Within BEEF-vdW, layered LiVO2 (R-3m) (remark: in its own antiferromagnetic order) is found to have a total magnetic moment per formula unit of 0.00 μB. VPt2Al3 (P4/mmm) was studied in r2SCAN meta-GGA, where its total magnetic moment per formula unit equals 0.00 μB. monoclinic Cu$_3$Ni$_4$Co (P2/m, no. 10) was studied in PBEsol+SOC (remark: another spin order may be lower), where its total magnetic moment per formula unit equals 3.20 μB. Within DFT (PBEsol), tetragonal RhCo$_2$Fe$_5$ (I4/mmm, no. 139) (remark: another spin order may be lower) is found to have a total magnetic moment per formula unit of 17.97 μB. Within HSE06+D3, CaGa2Te4 (R-3m) is found to have a total magnetic moment per formula unit of 0.00 μB. Within HSE06 hybrid DFT, monoclinic Ti$_3$Ca$_2$O$_8$ (C2/m, no. 12) is found to have a total magnetic moment per formula unit of 0.00 μB. Within r²SCAN+rVV10, tetragonal SnGe$_4$ (I4$_1$/a, no. 88) is found to have a total magnetic moment per formula unit of 0.00 μB. monoclinic V$_2$NaO$_4$ (C2/c, no. 15) was studied in PBE0, where its total magnetic moment per formula unit equals 3.00 μB. Within r²SCAN+rVV10, trigonal Ba$_2$H$_3$Br (P$\bar{3}$m1, no. 164) is found to have a total magnetic moment per formula unit of 0.00 μB. Within r²SCAN+U, triclinic MgMn$_2$P$_2$O$_8$ (P$\bar{1}$, no. 2) is found to have a total magnetic moment per formula unit of 0.00 μB. Rb2InAlAs4 (P42/m) was studied in r²SCAN+rVV10, where its total magnetic moment per formula unit equals 0.00 μB. trigonal FeCaNaF$_6$ (P$\bar{3}$1c, no. 163) was studied in r2SCAN meta-GGA (remark: other calculations of this phase find no net moment), where its total magnetic moment per formula unit equals 5.00 μB. Within r²SCAN+U, RbNiO2 (Pbca) is found to have a total magnetic moment per formula unit of 0.00 μB. Within DFT-LDA, orthorhombic Pb$_2$V$_3$O$_{18}$Se$_5$ (Pnma, no. 62) (remark: in its own antiferromagnetic order) is found to have a total magnetic moment per formula unit of 0.00 μB. rhombohedral AcBO$_3$ (R3m, no. 160) was studied in r2SCAN meta-GGA, where its total magnetic moment per formula unit equals 0.00 μB. Within DFT (PBE), tetragonal CuBa$_2$Cl$_4$I$_2$ (I4/mmm, no. 139) is found to have a total magnetic moment per formula unit of 0.26 μB. Within r2SCAN meta-GGA, Zn2SiO4 (R-3) is found to have a total magnetic moment per formula unit of 0.00 μB. monoclinic H$_3$OCl$_2$ (C2/m, no. 12) was studied in r²SCAN+D4, where its total magnetic moment per formula unit equals 0.00 μB. Within r2SCAN meta-GGA, tetragonal Pd$_2$LuEu (P4/mmm, no. 123) is found to have a total magnetic moment per formula unit of 7.17 μB. La3GaBr3 (Pm-3m) was studied in r²SCAN+rVV10, where its total magnetic moment per formula unit equals 0.00 μB. Within r2SCAN meta-GGA, hexagonal CuNaS (P6$_3$/mmc, no. 194) is found to have a total magnetic moment per formula unit of 0.00 μB. Within r2SCAN meta-GGA, tetragonal RhIrCs$_4$Br$_{10}$ (I4/mmm, no. 139) (remark: another spin order may be lower) is found to have a total magnetic moment per formula unit of 0.50 μB. Cu16Zn8ZrSi7S32 (Cm) was studied in r²SCANh, where its total magnetic moment per formula unit equals 0.00 μB. Within r2SCAN meta-GGA, tetragonal Pt$_9$Mn$_2$Mo (P4/mmm, no. 123) is found to have a total magnetic moment per formula unit of 10.60 μB.